compound & symmetry & theory & minimum optical phonon frequency ω$_{min}$ at the Γ point (imaginary modes negative) [cm⁻¹] \\
\hline
SrGe$_4$O$_9$ & C2 & rigid-ion Morse (force field) & 51.46 \\